trigonal Li2HfCl6 (P-31m) was studied in HSE06+D3, where its magnetic moment per formula unit equals 0.00 μB.
Within HISS, monoclinic NbVAu10 (C2/m) (remark: not the ground state) is found to have a magnetic moment per formula unit of 0.62 μB.
monoclinic Ag2MgSiS4 (Pc) was studied in HSE06+D3, where its magnetic moment per formula unit equals 0.00 μB.
Within DFT (r2SCAN), La3BN3F3 (P63/m) is found to have a magnetic moment per formula unit of 0.00 μB.
Within DFT (r2SCAN), tetragonal Ce2HfN2S2 (I4/mmm) (remark: another spin order may be lower) is found to have a magnetic moment per formula unit of 2.00 μB.
trigonal PbDyBi3Si3O13 (P-3) was studied in DFT (r2SCAN) (remark: 4f moments left out), where its magnetic moment per formula unit equals 0.00 μB.
Within r2SCAN+rVV10, Sr2P2S6 (P21/c) is found to have a magnetic moment per formula unit of 0.00 μB.
rhombohedral La2TiVO6 (R-3) was studied in hybrid DFT (HSE06), where its magnetic moment per formula unit equals 0.00 μB.
tetragonal CoNiZn2 (P4/mmm) was studied in DFT (r2SCAN) (remark: other calculations of this phase find no net moment), where its magnetic moment per formula unit equals 1.49 μB.
orthorhombic K3SrF5 (Cmc21) was studied in DFT (r2SCAN), where its magnetic moment per formula unit equals 0.00 μB.
Within r2SCAN+rVV10, orthorhombic La3RuAg (Cmcm) is found to have a magnetic moment per formula unit of 0.00 μB.
Within DFT (r2SCAN), cubic NiRuP (F-43m) is found to have a magnetic moment per formula unit of 0.00 μB.